Computed values

Formula; Space group; Method; Remark; Result
InZnRbCl₆; P312; PBEsol+D3; -; unit cell volume (Z = 1) 254.8 Å³
PdIr; R3̄m; PET-OMat-S (machine-learned potential); -; "unit cell volume (hexagonal axes) 88.74 Å³; number of atoms in the cell 6"
HgZnGeTe₄; C2; PET-OMAD-S (machine-learned potential); -; "cell volume V 425.4 Å³; number of formula units Z 2"
Ti₄C; R3̄m; PET-OMat-S (machine-learned potential); -; "cell volume (hexagonal axes, Z = 3) 225.8 Å³; volume per atom 15.05 Å³"
HfAu₃NaTe₄; P4̄3m; rMS-RPBEl; -; "cell volume V 280.1 Å³; number of formula units Z 1"
Pt₃SnTe₈; P3̄m1; GGA-PBEsol; -; conventional cell volume (Z = 1) 304.3 Å³
Li2GaBO4; I-4; r²SCAN; -; "cell volume V (Z = 2) 142.1 Å³; volume per atom 8.880 Å³"
K2NiBi2; Cmcm; GGA-PBE; -; "unit cell volume 678.2 Å³; number of formula units Z 4; volume per atom 33.91 Å³"
CuNiCo; P3m1; GGA-PBEsol; -; "volume of the conventional unit cell 32.02 Å³; number of formula units Z 1"
PtCu5; P4/mmm; GGA-PBEsol; -; "unit-cell volume 72.14 Å³; number of formula units Z 1"
potassium ferrite; Pbca; PBE0; -; "volume of the conventional unit cell (64 atoms) 1009 Å³; volume per atom 15.76 Å³"
Ga₅P₄Sb; Imm2; PET-MAD-S 1.6 (machine-learned potential); -; "unit-cell volume 434.1 Å³; number of formula units Z 2"
AuSe₃; P4/mmm; PBE+D3(BJ); -; cell volume V (Z = 1) 86.02 Å³
perovskite KMgF3; Pm-3m; r²SCAN; -; "cell volume V 63.10 Å³; number of formula units Z 1"
CsSe₂O₆; Fd3̄m; GGA-PBE; -; "cell volume V 985.3 Å³; number of atoms in the cell 72"
Au₄Mg₂SeS₇; P1; PET-OMat-S (machine-learned potential); -; "volume of the unit cell 282.5 Å³; number of formula units Z 1; volume per atom 20.18 Å³"
Zn₃Ta₂Hf; P4/mmm; GGA-PBEsol; -; "unit cell volume 96.46 Å³; number of atoms in the cell 6"
MgSi₄C₄; P3̄m1; r2SCAN+rVV10; -; "volume of the unit cell 97.38 Å³; number of formula units Z 1"
MnKO₂; I4̄2d; r²SCAN; -; "unit-cell volume (Z = 4) 231.5 Å³; volume per atom 14.47 Å³"
Al₂Se₂Te; R3̄m; PBE+D3(BJ); -; unit cell volume (hexagonal axes, Z = 3) 341.3 Å³
Sc₂GeTe; I4̄2d; r2SCAN+D3(BJ); -; cell volume (16 atoms) 504.5 Å³
SnCo₄Si₇; P4̄3m; PET-OMAD-S (machine-learned potential); -; "unit-cell volume 160.2 Å³; number of formula units Z 1"
RuNbZrC; P6̄m2; MACE-MPA-0 (machine-learned potential); -; unit cell volume (Z = 2) 118.8 Å³
gamma-S3O9; Pna21; r2SCAN+rVV10; -; "unit cell volume 648.0 Å³; number of formula units Z 4"
IrZrHf₂; P4/mmm; r²SCAN; -; "cell volume 79.40 Å³; number of atoms in the cell 4"
CuSrH₂F₈; P1̄; r²SCAN; -; unit cell volume (12 atoms) 138.2 Å³
TiNb₂C₃; Immm; PET-OMat-S (machine-learned potential); -; "volume of the unit cell 132.6 Å³; number of formula units Z 2"
rubidium aluminate; Pna2₁; SevenNet-l3i5+D3(BJ) (machine-learned potential); doubtful; conventional cell volume (16 atoms) 249.2 Å³
KAgSe; Cmcm; r²SCAN; -; unit cell volume (Z = 4) 351.8 Å³
isoferroplatinum (Pt₃Fe); -; rVV10; not the ground state; volume of the unit cell (4 atoms) 61.45 Å³
SnIrSe₄; C2/m; r2SCAN+D3(BJ)-ATM; -; unit cell volume (Z = 2) 279.7 Å³
Cu6VWSe8; F-43m; r2SCAN+rVV10; -; cell volume V (64 atoms) 1378 Å³